Task: estimate the r2SCAN+U result for ZnCoF4 [C2/c].
Answer: net spin moment 0.00 μB per atom

Q: What does r2SCAN with HSE06 band edges give for Cl on S's site in SrS2 [I4/mcm] (in the growth that favours it most) (remark: further charges may be stable)?
A: The formation energy for E_F in the middle of the band gap is 1.18 eV.

Task: estimate the r2SCAN+rVV10 result for Rb₂CeCuCl₈ [P-1].
Answer: valence-band separation E_v1 − E_v2 within the VBM spin channel 0.09 eV

Task: estimate the GFN1-xTB (tight binding) result for rutile ruthenium oxide (uniaxial strain ε = +1% along [100]).
Answer: strain energy 0.464 meV atom⁻¹ and axial stress under uniaxial loading (tensile positive) 1.269 GPa